Q: What does GGA-PBE give for rhombohedral Cu4Mn3O8 (R-3m)?
A: The conventional cell volume (hexagonal axes, 45 atoms) is 497.3 Å³.

Q: What does MACE-MPA-0 (machine-learned potential) give for hexagonal TiO (P-6m2)?
A: The volume of the unit cell (Z = 1) is 19.27 Å³ and the volume per atom is 9.635 Å³.

Task: estimate the HSEsol result for K2Sn2O3 (I213).
Answer: cell volume V 569.5 Å³ and number of formula units Z 4

Q: What does r²SCAN give for rhombohedral CuAsO3 (R-3)?
A: The unit cell volume (hexagonal axes, Z = 6) is 315.6 Å³ and the volume per atom is 10.52 Å³.

Task: estimate the PET-MAD-S 1.6 (machine-learned potential) result for rhombohedral Mg5Ag (R32).
Answer: cell volume (hexagonal axes, Z = 3) 376.5 Å³

Task: estimate the r²SCAN result for Co2Ge3Te (P21/c).
Answer: unit cell volume (Z = 4) 416.2 Å³

Q: What does PBEsol+U give for tetragonal LaScV2O8 (I-4m2)?
A: The volume of the conventional unit cell (24 atoms) is 319.1 Å³ and the volume per atom is 13.30 Å³.

Task: estimate the r2SCAN+rVV10 result for monoclinic CuSc2O4 (P21/c).
Answer: unit-cell volume (Z = 2) 154.3 Å³

Task: estimate the r2SCAN+rVV10 result for rhombohedral C9H6N12S4Zn4 (R3m).
Answer: volume of the unit cell (hexagonal axes, 105 atoms) 1366 Å³ and volume per atom 13.01 Å³

Task: estimate the HSE result for orthorhombic NaCuS (Cmcm).
Answer: cell volume V (Z = 4) 216.5 Å³ and volume per atom 18.04 Å³

Task: estimate the non-SCC DFTB (tight binding) result for orthorhombic Si2CN4 (Aea2).
Answer: unit cell volume (Z = 4) 331.1 Å³

Task: estimate the LAK result for tetragonal Rb4SSe (P4/mmm).
Answer: volume of the conventional unit cell 247.8 Å³ and number of atoms in the cell 6